With HSE, we obtain for the B_Al-B_Al complex in wurtzite aluminium nitride (space group P6_3mc) a M_tot (q = +1) of 1 μ_B and a M_tot (q = 0) of 0 μ_B.
Calculations on the point defect O_i in corundum (aluminum(III) oxide) with HSE yield a M_tot (q = +1) of 1 μ_B, a M_tot (q = 0) of 0 μ_B and a M_tot (q = -2) of 0 μ_B.